Simulation summary

monoclinic CGe9 (space group Cm) by r²SCAN → unit-cell volume (Z = 2) 406.2 Å³
monoclinic SbSc6Se5 (space group C2/m) by r²SCAN → volume of the conventional unit cell 509.0 Å³, number of atoms in the cell 24, volume per atom 21.21 Å³
Ag5Al (space group P4/mmm) by r²SCAN → volume of the unit cell 101.5 Å³, number of atoms in the cell 6
triclinic LaO24P4S2SbTa2 (space group P1) by HSE06 → unit cell volume (Z = 1) 523.9 Å³
orthorhombic Cu4Si2Y (space group Cmmm) by r²SCAN → conventional cell volume 202.0 Å³, number of atoms in the cell 14
rhombohedral GaInO3 (space group R-3) by MACE-MPA-0+D3(BJ) (machine-learned potential) → volume of the conventional unit cell (hexagonal axes) 340.2 Å³, number of formula units Z 6
trigonal P2SeTb3 (space group P-3m1) by r²SCAN → unit cell volume 140.9 Å³, number of atoms in the cell 6
RbW3Se3 (space group P63/m) by r²SCAN → volume of the unit cell (Z = 2) 348.6 Å³
orthorhombic Au3Cu5 (space group Cmmm) by EAM (force field) → unit-cell volume 222.1 Å³, number of formula units Z 2
trigonal Cd4Mg2Se3Te3 (space group P3m1) by PET-OMAD-S (machine-learned potential) → volume of the unit cell (Z = 1) 367.6 Å³
orthorhombic Al4IrNiRu2 (space group Pmm2) by r²SCAN → unit cell volume (8 atoms) 103.7 Å³
BaSrPbSnO6 (space group I-4) by SevenNet-l3i5 (machine-learned potential) → unit cell volume 302.0 Å³, number of formula units Z 2
cubic HgMg3Se4 (space group P-43m) by PET-OMat-S+D3(BJ) (machine-learned potential) → volume of the unit cell 213.7 Å³, number of atoms in the cell 8
cubic Cs2GaH6Na (space group Fm-3m) by r²SCAN → unit cell volume 630.8 Å³, number of atoms in the cell 40
WP (space group Fm-3m) by PBEsol → cell volume V 118.9 Å³, number of formula units Z 4
CuMgAs (space group P63mc) by LDA → unit cell volume 112.3 Å³, number of formula units Z 2, volume per atom 18.72 Å³
rhombohedral Ga2N5Sc2Y (space group R3m) by PET-OMAD-S (machine-learned potential) → unit cell volume (hexagonal axes) 331.3 Å³, number of atoms in the cell 30
rhombohedral Na6O6Se (space group R-3) by r²SCAN → cell volume (hexagonal axes, 39 atoms) 481.3 Å³, volume per atom 12.34 Å³
monoclinic MgN4Si2Zn (space group P2_1) by PET-OMAD-S+D3(BJ) (machine-learned potential) → volume of the conventional unit cell 164.2 Å³, number of formula units Z 2
A15 GaNb3 by PBEsol → unit cell volume 133.9 Å³, number of atoms in the cell 8
TaIr2 (space group Cmmm) by PET-OMat-S (machine-learned potential) → volume of the unit cell (Z = 4) 186.2 Å³
trigonal Cd6S3SeTe2 (space group P3m1) by PBEsol → volume of the conventional unit cell 338.6 Å³, number of atoms in the cell 12
hexagonal Al2GaInO6 (space group P-6m2) by MACE-MPA-0 (machine-learned potential) → volume of the conventional unit cell 112.2 Å³, number of formula units Z 1
cubic Al2O6ScY (space group Fm-3m) by PBEsol → conventional cell volume 387.5 Å³, number of atoms in the cell 40
monoclinic I6Na2Te (space group P2_1/c) by r2SCAN+rVV10 → unit-cell volume (Z = 2) 667.4 Å³, volume per atom 37.08 Å³
In2B3P4As (space group R3m) by HSE12s → unit cell volume (hexagonal axes) 492.3 Å³, number of atoms in the cell 30, volume per atom 16.41 Å³
cubic AlHfIr (space group F-43m) by vdW-DF2 → unit-cell volume (12 atoms) 250.2 Å³
orthorhombic PdV6 (space group Cmmm) by PBE → unit cell volume (14 atoms) 197.8 Å³
trigonal Ga3NSb2 (space group P3m1) by PET-OMAD-S (machine-learned potential) → volume of the unit cell 134.2 Å³, number of formula units Z 1
YRuCu (space group Imma) by r²SCAN → unit cell volume 203.6 Å³, number of formula units Z 4, volume per atom 16.97 Å³
tetragonal Cl5Cs2Fe (space group P4/mmm) by r2SCAN+rVV10 → conventional cell volume 257.8 Å³, number of atoms in the cell 8
orthorhombic Cs3CuMnO4 (space group Cmcm) by PBE+U → unit cell volume (Z = 4) 792.7 Å³